First-principles data

When Fe2O(BO3) (P21/c) is calculated with r²SCAN+U, the average net Bader charge per Fe atom is 1.73 e, the average net Bader charge per B atom is 2.41 e and the average net Bader charge per O atom is -1.47 e.
When Fe2Cu3CaSb2O12 (Pn-3, #201) is calculated with r²SCAN+U shifted to the HSE06 gap, the direct absorption edge (α = 10 μm⁻¹) is 3.59 eV, the 589 nm absorption coefficient due to k-conserving transitions is 0.00 per μm and the ideal solar cell efficiency for a 0.5 μm thick absorber with direct absorption only is 2.0 %.
When a random alloy of IrP2.25As0.75 (Im-3, #204) is calculated with DFT-HSE06, the computed VBM–CBM gap is 0.8 eV.
We ran DFT-r2SCAN on Mn5B6 (manganese boride) (Cmmm, #65) and found that its elastic shear modulus is 190 GPa and its Young's modulus is 451 GPa.
When InNpCl5 (indium neptunium chloride) (C2/c, #15) is calculated with r²SCAN+U, the computed minimum direct band gap is 1.43 eV and the computed Eg^SOC is 1.37 eV.
When Sc10MoN11 (scandium molybdenum nitride) (C2/m, #12) is calculated with DFT-PBEsol, the elastic shear modulus is 173 GPa and the Young's modulus is 415 GPa.
We ran HSE06+SOC on electrons in SnHPO3 (Cc) and found that its Seebeck coefficient S at T = 900 K and doping concentration 1e+18 cm⁻³ is -790 uV/K, its Seebeck coefficient S at T = 900 K and doping concentration 1e+19 cm⁻³ is -592 uV/K, its Seebeck coefficient S at T = 900 K and doping concentration 1e+20 cm⁻³ is -394 uV/K and its Seebeck coefficient S at T = 900 K and doping concentration 1e+21 cm⁻³ is -198 uV/K.
We ran RS-DDH on C16H10ZnN4O2 (P-1, #2) (under uniaxial strain of +2.4% in the [100] direction, other dimensions fixed) and found that its computed VBM–CBM gap is 4.7 eV.
We ran r²SCAN+rVV10 on K2NdErSe4 (potassium neodymium erbium selenide) (P2/m, #10) and found that its NN Er–Se separation is 2.86 Å, its NN Nd–Se separation is 2.95 Å and its NN K–Se separation is 3.24 Å.
We ran DFT-r2SCAN on intermetallic RhCu5Zn6 (Cmmm, #65) (remark: metallic, and in good metals electrons carry most of the heat) and found that its ratio of bulk to shear moduli (K/G) is 3.17, its speed of longitudinal sound waves is 4.75 km/s, its transverse wave speed cT is 2.24 km/s, its vm is 2.52 km/s, its θ_Debye is 322 K and its lower limit of lattice thermal conductivity is 0.95 W m⁻¹ K⁻¹.
When the Li3TaO4 (001)/LaN (100) heterointerface is calculated with r²SCAN+rVV10 with HSE06 band edges, the hole barrier from Li3TaO4 into LaN is -3.25 eV and the electron barrier from LaN into Li3TaO4 is 2.26 eV.
When intermetallic TaWIr3Co3 (Amm2, #38) (at 20 gigapascals) is calculated with DFT-HSE06, the density of states within about 0.2 eV of the Fermi energy is 0.138 states/eV per atom, the spin polarisation near the Fermi level is 34.49 % and the largest local magnetic moment (spin contribution) is 1.686 μ_B.
We ran DFT-r2SCAN on MgAg8Ga2 (C2/m) and found that its intraband plasma frequency is 6.73 eV, its rms electron group velocity at EF is 10.8 ×10⁵ m/s, its figure of merit ρ0λ is 12.4 ×10⁻¹⁶ Ω m², its ωp,min is 6.36 eV, its maximum Drude plasma frequency is 7.02 eV and its product of resistivity and electron mean free path along the most favourable axis is 11.6 ×10⁻¹⁶ Ω m².
We ran DFT-r2SCAN on Rh2ZnGa (P4/mmm) and found that its gallium 4p occupation number per atom is 2.2 and its occupied Ga 4p band center relative to the Fermi level is -4.21 eV.
We ran HSE06+SOC on LaInTe2 (lanthanum indium telluride) (Amm2, #38) and found that its Seebeck coefficient along c at zero doping and T = 300 K is 36 uV/K, its Seebeck coefficient along c at zero doping and T = 600 K is 34 uV/K and its Seebeck coefficient along c at zero doping and T = 900 K is 30 uV/K.
When Mg2Fe3Ge4 (magnesium iron germanide) (Fmmm, #69) is calculated with DFT-r2SCAN, the net magnetic moment μ is 0.0 μ_B/atom.
When ordered Sn0.1Si0.4Ge0.5 (Imm2, #44) is calculated with MACE-MPA-0 (machine-learned potential), the elastic-constant Debye temperature TD is 343.6 K.
When intermetallic Pd5Ag3 (Cmmm, #65) (under uniaxial strain of -0.8% in the [010] direction) is calculated with DFT-r2SCAN, the lowest zone-centre optic mode frequency (negative when imaginary) is 85.59 1/cm.
We ran r²SCAN+rVV10 on PbTlSbBr6 (P-31c, #163) and found that its electron effective mass m* is 0.60 m₀.
We ran HSE06 with r²SCAN's spin-orbit shift on a WTeS/W0.75Mo0.25Se2 heterobilayer and found that its computed bandgap of W0.75Mo0.25Se2 is 1.74 eV and its computed bandgap of WTeS is 1.65 eV.
When PbCdSe2 (R-3m) (+2% uniaxial strain along [0001]) is calculated with DFT-HSE06, the computed VBM–CBM gap is 1.0 eV.
When the (100) facet of TiV3O8 (titanium vanadium oxide) (Cm, #8) (outermost layer O, subsurface V and 2 O) is calculated with DFT-r2SCAN, the workfunction is 5.2 eV.
We ran HISS+SOC on Hf4AgZnN2 (P-6m2) and found that its volume per atom is 16 Å3/atom.
When BaNi2Si (barium nickel silicide) (Pmmn, #59) is calculated with DFT-PBEsol, the bulk resistivity at room temperature is 21 μΩ·cm.
We ran DFT-r2SCAN on Na3ScPu2S6 (C2/m) and found that its me*[010] is 14 m₀.
When Hf2Ta3WC6 (hafnium tantalum tungsten carbide) (P-3m1, #164) is calculated with DFT-PBEsol, the c33 is 563.7 GPa, the c44 is 261.6 GPa, the Voigt-Reuss-Hill Poisson ratio ν_VRH is 0.219, the longitudinal wave velocity of the polycrystalline aggregate is 6.546 km/s, the polycrystalline transverse sound velocity is 3.928 km/s and the elastic-constant Debye temperature TD is 578.3 K.
When BiMgMnO6 (bismuth magnesium manganese oxide) (P-1, #2) is calculated with DFT-r2SCAN, the m* of holes at 13° from the c-axis is 1.0 m₀, the hole eff. mass (2° from a) is 2.7 m₀ and the effective hole mass at 2 degrees from the direction perpendicular to the a–c plane is 11 m₀.
We ran DFT-r2SCAN on intermetallic YMg14Ti (Pm, #6) (remark: metallic, and in good metals electrons carry most of the heat) and found that its ratio of bulk to shear moduli (K/G) is 2.06, its speed of longitudinal sound waves is 5.58 km/s, its transverse wave speed cT is 3.03 km/s, its vm is 3.38 km/s, its θ_Debye is 354 K and its lower limit of lattice thermal conductivity is 0.80 W m⁻¹ K⁻¹.
We ran r²SCAN with HSE06 band edges on an Y interstitial in rhombohedral yttrium oxyfluoride (remark: further charges may be stable) and found that its ε(3+/2+) − Ev is 4.20 eV, its Ec − ε(3+/2+) is 2.44 eV, its ε(2+/0) − Ev is 5.15 eV, its Ec − ε(2+/0) is 1.50 eV, its ε(0/−) − Ev is 5.96 eV and its Ec − ε(0/−) is 0.69 eV.
We ran DFT-r2SCAN on Y2RhSbO7 (Imma) and found that its root-mean-square displacement of yttrium atoms along a at 298 K is 0.066 Å, its rms displacement u_rms of Y along [010] at T = 298 K is 0.073 Å, its √⟨u_c²⟩ of Y at 298 K is 0.069 Å, its root-mean-square displacement of rhodium atoms along a at 298 K is 0.049 Å, its rms displacement u_rms of Rh along [010] at T = 298 K is 0.050 Å and its √⟨u_c²⟩ of Rh at 298 K is 0.049 Å.
When amorphous Ga64Zn24W12 oxide is calculated with r²SCAN+rVV10 (remark: a learned potential made the glass), the volumetric mass density is 5.482 g/cm³, the Young's modulus is 87.095 GPa, the average cation CN is 4.547, the bond length averaged over all bonds is 1.901 Å and the formation energy is -1.958 eV per atom.
When a Se-on-C substitution (site 2 of 2) in silver dicyanamide (Pnma, #62) (substituted fraction x = 1/16) is calculated with DFT-r2SCAN, the substitution energy is 2.2 eV.